r2SCAN gives a S substitutional on P next to a N substitutional on P in GaP (gallium(III) phosphide) a lowest energy found relative to the nearest pair (charge +1, 5.45 Å apart) of -0.01 eV.